Computed values

Nb2MoO8 (P1, No. 1) was studied in r2SCAN meta-GGA, where its DOS effective mass m_d* of the conduction band equals 1.4 m₀, its effective density of states in the conduction band at room temperature equals 4e+19 cm⁻³, its splitting between the lowest and second-lowest conduction bands equals 0.24 eV, its hole effective mass equals 2.3 m₀, its valence-band density-of-states effective mass equals 3.8 m₀ and its effective density of states in the valence band at room temperature equals 1.9e+20 cm⁻³.